Calculated properties

Task: estimate the r2SCAN meta-GGA result for Cu2AlBS4 [I-4] (at 600 K).
Answer: median MFP of heat-carrying phonons 73 nm, median heat-carrier speed 3.3 km s⁻¹ and median relaxation time τ of the heat carriers 22 ps

Task: estimate the r2SCAN meta-GGA result for orthorhombic ThSm₂S₅ [Pnma, No. 62] (300 K).
Answer: median MFP of heat-carrying phonons 37 nm, median heat-carrier speed 2.3 km s⁻¹ and median relaxation time τ of the heat carriers 14 ps

Q: What does r2SCAN+U give for FeCrTeO6 [P42nm] (at 300 K)?
A: The median MFP of heat-carrying phonons is 100 nm, the median heat-carrier speed is 4.2 km s⁻¹ and the median relaxation time τ of the heat carriers is 20 ps.

Task: estimate the r2SCAN meta-GGA result for trigonal AlScAg₂O₄ [P3̄m1, No. 164] (300 K).
Answer: median MFP of heat-carrying phonons 32 nm, median heat-carrier speed 4.4 km s⁻¹ and median relaxation time τ of the heat carriers 8.5 ps

Q: What does r2SCAN+rVV10 give for triclinic AuSeO₃ [P1̄, No. 2] (600 K)?
A: The median MFP of heat-carrying phonons is 4.7 nm, the median heat-carrier speed is 1.7 km s⁻¹ and the median relaxation time τ of the heat carriers is 3.3 ps.

Task: estimate the r2SCAN meta-GGA result for trigonal ZnMg₂P₂ [P3m1, No. 156] (300 K).
Answer: median MFP of heat-carrying phonons 12 nm, median heat-carrier speed 3.1 km s⁻¹ and median relaxation time τ of the heat carriers 3.8 ps

Task: estimate the r2SCAN meta-GGA result for orthorhombic TiCrZnS₄ [Imma, No. 74] (300 K).
Answer: median MFP of heat-carrying phonons 160 nm, median heat-carrier speed 3.2 km s⁻¹ and median relaxation time τ of the heat carriers 45 ps

Task: estimate the r2SCAN meta-GGA result for rhombohedral YbRbO₂ [R3̄m, No. 166] (300 K).
Answer: median MFP of heat-carrying phonons 21 nm, median heat-carrier speed 2.2 km s⁻¹ and median relaxation time τ of the heat carriers 10 ps

Q: What does r2SCAN meta-GGA give for orthorhombic LaBa₂F₆ [Immm, No. 71] (300 K)?
A: The median MFP of heat-carrying phonons is 32 nm, the median heat-carrier speed is 2.2 km s⁻¹ and the median relaxation time τ of the heat carriers is 11 ps.

Task: estimate the r2SCAN meta-GGA result for huntite-type YGa3(BO3)4 [R32] (at 300 K).
Answer: median MFP of heat-carrying phonons 11 nm, median heat-carrier speed 3.1 km s⁻¹ and median relaxation time τ of the heat carriers 3.4 ps

Q: What does r2SCAN meta-GGA give for rhombohedral LaAl₃B₄O₁₂ [R32, No. 155] (300 K)?
A: The median MFP of heat-carrying phonons is 24 nm, the median heat-carrier speed is 3.4 km s⁻¹ and the median relaxation time τ of the heat carriers is 6.9 ps.

Q: What does r2SCAN meta-GGA give for PtTiO4 [I41md] (at 300 K)?
A: The median MFP of heat-carrying phonons is 57 nm, the median heat-carrier speed is 3.4 km s⁻¹ and the median relaxation time τ of the heat carriers is 15 ps.

Task: estimate the r2SCAN meta-GGA result for orthorhombic Sc₅Ge₄ [Pnma, No. 62] (300 K).
Answer: median MFP of heat-carrying phonons 21 nm, median heat-carrier speed 2.8 km s⁻¹ and median relaxation time τ of the heat carriers 6.5 ps

Task: estimate the r2SCAN meta-GGA result for FeAsP [Pmn21] (at 600 K).
Answer: median MFP of heat-carrying phonons 24 nm, median heat-carrier speed 3.4 km s⁻¹ and median relaxation time τ of the heat carriers 7.2 ps

Q: What does r2SCAN+rVV10 give for rhombohedral SmTlTe₂ [R3̄m, No. 166] (300 K)?
A: The median MFP of heat-carrying phonons is 17 nm, the median heat-carrier speed is 1.4 km s⁻¹ and the median relaxation time τ of the heat carriers is 11 ps.

Task: estimate the r2SCAN meta-GGA result for orthorhombic TiRb₂O₃ [Cmce, No. 64] (300 K).
Answer: median MFP of heat-carrying phonons 6.3 nm, median heat-carrier speed 2.1 km s⁻¹ and median relaxation time τ of the heat carriers 3.1 ps

Task: estimate the r2SCAN+rVV10 result for CuAsO4 [C2/m] (at 300 K).
Answer: median MFP of heat-carrying phonons 60 nm, median heat-carrier speed 4.6 km s⁻¹ and median relaxation time τ of the heat carriers 11 ps

Task: estimate the r2SCAN meta-GGA result for Sr3B2S6 [C2/c] (at 300 K).
Answer: median MFP of heat-carrying phonons 17 nm, median heat-carrier speed 2.5 km s⁻¹ and median relaxation time τ of the heat carriers 6.5 ps

Q: What does r2SCAN+U give for orthorhombic MnCaO₂ [Pmmn, No. 59] (300 K)?
A: The median MFP of heat-carrying phonons is 23 nm, the median heat-carrier speed is 3.9 km s⁻¹ and the median relaxation time τ of the heat carriers is 5.3 ps.

Task: estimate the r2SCAN meta-GGA result for monoclinic ZnMgS₂ [Cm, No. 8] (600 K).
Answer: median MFP of heat-carrying phonons 56 nm, median heat-carrier speed 3.0 km s⁻¹ and median relaxation time τ of the heat carriers 18 ps

Task: estimate the r2SCAN meta-GGA result for monoclinic V₂ZrSe₄ [Cm, No. 8] (600 K).
Answer: median MFP of heat-carrying phonons 20 nm, median heat-carrier speed 2.4 km s⁻¹ and median relaxation time τ of the heat carriers 7.1 ps

Task: estimate the r2SCAN meta-GGA result for Ca2ScSbO6 [P21/c] (at 600 K).
Answer: median MFP of heat-carrying phonons 19 nm, median heat-carrier speed 3.9 km s⁻¹ and median relaxation time τ of the heat carriers 4.0 ps

Task: estimate the r2SCAN meta-GGA result for tetragonal AcOBr [P4/nmm, No. 129] (300 K).
Answer: median MFP of heat-carrying phonons 19 nm, median heat-carrier speed 1.9 km s⁻¹ and median relaxation time τ of the heat carriers 11 ps

Task: estimate the r2SCAN meta-GGA result for Y6WO12 [R-3] (at 600 K).
Answer: median MFP of heat-carrying phonons 18 nm, median heat-carrier speed 3.2 km s⁻¹ and median relaxation time τ of the heat carriers 4.6 ps